{"formula": "germanium diselenide (GeSe₂)", "case": "two-dimensional (2D) nanosheet, two layers, turned 180°, Se over Se", "xc": "PBE+D3(BJ)", "DOS within ~0.2 eV of E_F [states/eV per atom]": 0.298, "bilayer binding energy [J/m2]": 0.234}